Computed values

## intermetallic CoNiBe$_3$ [I4mm, No. 107]
r2SCAN results
conventional cell volume (Z = 2): 84.20 Å³

## intermetallic MgScHf [P3m1, No. 156]
HSE12 results
unit-cell volume: 70.91 Å³
number of atoms in the cell: 3

## Sn$_2$Ge$_3$Si$_3$ [R3m, No. 160]
r2SCAN results
unit cell volume (hexagonal axes): 590.8 Å³
number of formula units Z: 3

## Ni2Pt3Au2 [I4/mmm]
r2SCAN results
unit cell volume: 205.5 Å³
number of formula units Z: 2

## CuPd$_5$In$_2$SnSb [Pm, No. 6]
PBEsol results
volume of the unit cell (10 atoms): 182.3 Å³

## Na$_2$NiPoO$_6$ [P$\bar{3}$1c, No. 163]
r2SCAN+U results
unit-cell volume: 246.0 Å³
number of formula units Z: 2

## Be6SeS5 [P31m]
HSE06+D3 results
volume of the unit cell: 194.7 Å³
number of formula units Z: 1

## intermetallic NbV$_4$Rh [F$\bar{4}$3m, No. 216]
PBEsol results
conventional cell volume (24 atoms): 333.6 Å³
volume per atom: 13.90 Å³